Tl2PbZrS4 [C2/c] / DFT-r2SCAN / conventional cell volume 831.0 Å³ / number of formula units Z 4 / volume per atom 25.97 Å³
monoclinic ZrSnSe2Te2 [#10] / PBE+D3(BJ) / conventional cell volume 170.6 Å³ / number of formula units Z 1 / volume per atom 28.44 Å³
Pb2V2O5(SeO3)2 [P-1] / PBE+U / conventional cell volume (34 atoms) 506.3 Å³
orthorhombic NaScH4 [#63] / optB88-vdW / conventional cell volume 276.1 Å³ / number of formula units Z 4
tetragonal Cr4FeCoB4 [#83] / SevenNet-l3i5 (machine-learned potential) / conventional cell volume 88.88 Å³ / number of formula units Z 1 / volume per atom 8.888 Å³
rhombohedral LaAgNiZn [#160] / vdW-DF3-opt1 / conventional cell volume (hexagonal axes) 236.7 Å³ / number of formula units Z 3
WIr3 [Pm-3m] / DFT-PBEsol / conventional cell volume (4 atoms) 57.28 Å³
tetragonal TiTaCu [#129] / DFT-PBEsol / conventional cell volume 90.81 Å³ / number of atoms in the cell 6